Computed values

AgNbO4Zn (space group I-4), lattice fixed to that of AgZnVO4 by MS-B86bl => calculated band gap 2.21 eV
LaO8P2Ti (space group C2) by HSE => calculated band gap 3.40 eV
As2HfS2Zr (space group Imm2) by HSE => calculated band gap 0.00 eV
GaIn4N6Sc (space group P3), lattice fixed to that of In4GaAlN6 by GGA-PBEsol => calculated band gap 0.96 eV
LaNi2Zn3 (space group P6/mmm) by r²SCAN => calculated band gap 0.00 eV
C40 CrSi2 (space group P6222), +1.5% uniaxial strain along [11-20] by HSE => calculated band gap 1.35 eV; vs experimental value: unstrained CrSi2 (C40 hexagonal, P6222): band gap 0.35 eV (indirect)
Ac2N2Se (space group C2/c) by HSE => calculated band gap 1.39 eV
rock-salt EuO by HSEsol => calculated band gap 0.00 eV; vs experimental value: optical gap 1.11 eV (rock-salt, 300 K)
FHfKS2 (space group P21/m) by r²SCAN => calculated band gap 2.19 eV
SrCaGe4 (space group F-43m) by r²SCAN => calculated band gap 0.12 eV
GeS2 (space group Fd-3m) by DD-r²SCANH with spin-orbit coupling => calculated band gap 1.18 eV; vs experimental value: GeS2 (phase not stated): band gap 3.4 eV
AuCl4K (space group P21/c), under uniaxial strain of +2.4% in the [010] direction by r²SCAN => calculated band gap 1.67 eV
Bi2NiTi4 (space group I4/mcm) by r²SCAN => calculated band gap 0.00 eV
WC-type TeZr by HSE => calculated band gap 0.00 eV
AuPd2Zn (space group P4/mmm) by v2-sregTM => calculated band gap 0.00 eV
B3Cr (space group R-3m), lattice fixed to that of VB3 by HSE => calculated band gap 0.00 eV
F6IrY (space group R-3) by HSE => calculated band gap 4.50 eV
Cu4AlGa (space group Pmmm) by GGA-PBEsol => calculated band gap 0.00 eV
Nb2S4Sr (space group Pbcm) by HSE => calculated band gap 1.15 eV
Co6LaY (space group R3m) by r²SCAN => calculated band gap 0.00 eV
MgO5TiZr (space group C2/m), (100) face, 10.0 Å thin film by HSEsol => calculated band gap 4.38 eV
CsBa2SnS4Cl (space group P21/c) by GGA-PBEsol => calculated band gap 2.56 eV; vs experimental value: CsBa2SnS4Cl (α, monoclinic): band gap 2.6 eV
CoO9P3 (space group Pccn) by HSE => calculated band gap 3.28 eV
Mg2SiO4 (space group Fd-3m), +1% biaxial strain in the (110) plane by HSE => calculated band gap 6.75 eV; vs experimental value: unstrained Mg2SiO4 (forsterite, Pnma): band gap 8.7 eV (300 K, normal-incidence specular reflectance)